| compound | symmetry | system | method | result | lab value |
|---|---|---|---|---|---|
| CoPtCu₅ | No. 160 | - | DFT-r2SCAN | density of states within about 0.2 eV of the Fermi energy 0.408 states/eV per atom; spin polarization ratio near the Fermi energy -24.70 %; maximum atom-resolved spin moment 1.976 Bohr magnetons | - |
| CdZn2WAs4 | I-42m | - | rev-vdW-DF2 | density of states within about 0.2 eV of the Fermi energy 0.210 states/eV per atom | - |
| Ni₂Si | No. 225 | cell parameters taken from Ir₂Si | DFT-HSE06 | density of states within about 0.2 eV of the Fermi energy 0.583 states/eV per atom; maximum atom-resolved spin moment 0.000 Bohr magnetons | - |
| V₂CrFe | No. 225 | - | DFT-r2SCAN | density of states within about 0.2 eV of the Fermi energy 0.334 states/eV per atom; average vF 3.466 10⁵ m/s | - |
| L12 Ni₃Co | - | - | r2SCAN+SOC | density of states within about 0.2 eV of the Fermi energy 1.413 states/eV per atom; maximum atom-resolved spin moment 1.988 Bohr magnetons; largest absolute orbital contribution to an atom's magnetic moment 0.110 Bohr magnetons | Ni3Co (Fm-3m): ordered moment 1.9 μB (for Co, neutron diffraction) |
| Ir3InAl2 | P4/mmm | on the lattice of Ni3InAl2 | HSE12s | density of states within about 0.2 eV of the Fermi energy 0.154 states/eV per atom | - |
| Nb3Pt2 | P63/mmc | - | HISS | density of states within about 0.2 eV of the Fermi energy 0.597 states/eV per atom | - |
| CoCu₅ | No. 12 | cell parameters taken from CoNi₅ | MS2 | density of states within about 0.2 eV of the Fermi energy 0.352 states/eV per atom; spin polarization ratio near the Fermi energy -15.52 %; maximum atom-resolved spin moment 1.656 Bohr magnetons | - |